Calculated properties

We ran r2SCAN+D3(BJ) on HfSn$_3$SSe$_7$ (P3m1) (-1.2% biaxial strain in the (0001) plane) and found that its out-of-plane strain ε$_⊥$ for the (0001) orientation is 0.815 %.

When Ni5Cu (P-6m2) (-0.75% biaxial strain in the (0001) plane) is calculated with GGA-PBEsol, the out-of-plane strain ε$_⊥$ for the (0001) orientation is 0.516 %.

When Y$_2$CN$_2$O$_2$ (P$\bar{3}$m1) (-3% biaxial strain in the (0001) plane) is calculated with r²SCAN, the out-of-plane strain ε$_⊥$ for the (0001) orientation is 2.247 %.

When PbSb2O6 (P-31m) (-1.5% biaxial strain in the (0001) plane) is calculated with r²SCAN, the out-of-plane strain ε$_⊥$ for the (0001) orientation is 1.772 %.